Simulation summary

crystal	space group	theory	result
Ga<sub>2</sub>S<sub>2</sub>Te	R-3m, #166	TM	calculated band-gap energy 0.00 eV
LuRhSn	P31m	HSEsol	electronic DOS in a window of about ±0.4 eV centered on the Fermi energy 0.433 states/eV per atom